Formula; Space group; System; Method; Result
Pr-Ni-Cd compound Pr2Ni2Cd; P4/mbm; (110)-oriented surface, terminated by half a plane of Cd over Pr; r2SCAN; outward relaxation of surface Cd atoms relative to the slab center -0.27 angstrom
Cd2TeS; I-42d; (102) surface, ending in Cd over Cd2Te2S2; r²SCAN+rVV10; outward relaxation of surface Cd atoms relative to the slab center -0.57 angstrom
titanium vanadium indium carbide (TiVInC); P-3m1; (10-11)-oriented surface, terminated by half a plane of Ti over half a plane of C, In, V, half a plane of Ti and C; r2SCAN; outward relaxation of surface Ti atoms relative to the slab center -0.21 angstrom
titanium niobium carbide (TiNbC2); R-3m; (10-14)-oriented surface, terminated by TiNbC2 over TiNbC2; r2SCAN; "outward relaxation of surface C atoms relative to the slab center 0.03 angstrom; outward relaxation of surface Ti atoms relative to the slab center -0.11 angstrom; outward relaxation of surface Nb atoms relative to the slab center -0.10 angstrom"
wolframite-type magnesium molybdate; P2/c; (001)-oriented surface, terminated by O over O and MgMo; r2SCAN; outward relaxation of surface O atoms relative to the slab center 0.20 angstrom
clinopyroxene SrCoGe2O6; -; (010)-oriented surface, terminated by 2 O over Sr; r²SCAN+U; outward relaxation of surface O atoms relative to the slab center 0.01 angstrom
C16H14CaN2O4; C2/c; (11-1)-oriented surface, terminated by O (out of COH2) over H, half a plane of H, CH2 (out of COH2) and C3OH; r²SCAN+rVV10; outward relaxation of surface O atoms relative to the slab center -1.17 angstrom
chalcostibite CuSbS2; Pnma; (010) surface, ending in CuSbS2 over CuSbS2; r²SCAN+rVV10; "outward relaxation of surface Cu atoms relative to the slab center -0.73 angstrom; outward relaxation of surface Sb atoms relative to the slab center -0.23 angstrom; outward relaxation of surface S atoms relative to the slab center 0.02 angstrom"
silver thiocyanate; C2/c; (10-1)-oriented surface, terminated by half a plane of Ag2N2 over C; r2SCAN; "outward relaxation of surface Ag atoms relative to the slab center -0.42 angstrom; outward relaxation of surface N atoms relative to the slab center -0.01 angstrom"
yttrium nickel silicide (YNi2Si); Pnma; (101)-oriented surface, terminated by Y over Y and Si; r2SCAN; outward relaxation of surface Y atoms relative to the slab center -0.07 angstrom
Ca2VO3; P-3m1; (10-10) surface, ending in CaO over VO; r²SCAN+U; "outward relaxation of surface O atoms relative to the slab center -0.35 angstrom; outward relaxation of surface Ca atoms relative to the slab center -0.04 angstrom"
B2 IrAl; -; (110)-oriented surface, terminated by IrAl over IrAl; r2SCAN; "outward relaxation of surface Al atoms relative to the slab center 0.13 angstrom; outward relaxation of surface Ir atoms relative to the slab center -0.10 angstrom"